Calculated properties

Formula	Space group	Functional	Result
Ti$_2$RhAu	#123	DFT-r2SCAN	mean spins with what they induce (Ti) 0.74 μB
Al$_2$VO$_5$	#63	r2SCAN+U	mean spins with what they induce (V) 1 μB
L12 TiCo$_3$	#221	DFT-r2SCAN	mean spins with what they induce (Co) 0.94 μB
V$_3$Cr$_2$Ru	#123	DFT-r2SCAN	mean spins with what they induce (Cr) 1.32 μB
Cs$_2$MnCl$_5$	#107	r2SCAN+U+rVV10	mean spins with what they induce (Mn) 4 μB
Sc$_6$CoP$_2$	#189	DFT-r2SCAN	mean spins with what they induce (Co) 3.62 μB
CoGa2I8	C2/m	r2SCAN+U+rVV10	mean spins with what they induce (Co) 3 μB